Sc4Ni3Zn [P4/mmm], (001) surface, ending in 2 Sc over 2 Ni and, on the other side, ending in NiZn over 2 Sc
functional: r²SCAN
mean surface energy γ: 1.63 J/m²
mean direction-averaged surface stress (tensile positive): 1.4 N/m

EuAg$_{5}$(0001) surface [#191], outermost layer 3 Ag, subsurface EuAg$_{2}$ and, on the other side, outermost layer EuAg$_{2}$, subsurface 3 Ag
functional: r²SCAN
mean surface energy γ: 0.87 J/m²
mean direction-averaged surface stress (tensile positive): 0.6 N/m

Y$_{2}$CdGe$_{2}$(110) surface [#127], outermost layer Y, subsurface 2 Cd and, on the other side, outermost layer Ge, subsurface Y$_{2}$Ge$_{2}$
functional: r²SCAN
mean surface energy γ: 1.22 J/m²
mean direction-averaged surface stress (tensile positive): 1.4 N/m

niobium monophosphide (NbP) [#109], (103) surface, outermost layer Nb, subsurface NbP and, on the other side, outermost layer P, subsurface NbP
functional: r²SCAN
mean surface energy γ: 2.30 J/m²
mean direction-averaged surface stress (tensile positive): 1.2 N/m